RbCoTaS3 (P21/m) by DFT-r2SCAN → site-resolved magnetic moment (Co) 1.48 Bohr magnetons, site-resolved magnetic moment (Ta) -0.20 Bohr magnetons
CsBePuS3 (P21/m) by r2SCAN+rVV10 → site-resolved magnetic moment (Pu) 4.71 Bohr magnetons